Simulation summary

crystal  space group  system  theory  theoretical VBM–CBM gap [eV]
Ga2Mn2Y2B  C2/m  +1% biaxial strain in the (100) plane, other dimensions held  SOGGA  0.00
CrLiF4  P21/c  -  r²SCAN+U  3.37
In9Ag11  P2/m  -  r2SCAN meta-GGA  0.00
ordered Sn0.25Ge0.5Si0.25  I-42d  -  r2SCAN meta-GGA  0.67
AgSnAsSe3  P21/m  -  HSE06 hybrid DFT  0.83
PdCs2H4  P42/mnm  (100) slab, 12.2 Å film  HSE06 hybrid DFT  3.97
HfZrCo4  F-43m  -  HSE06 hybrid DFT  0.00
ordered Sn0.5Ge0.5Si2C2  Cm  at 6 GPa  HSE06 hybrid DFT  0.00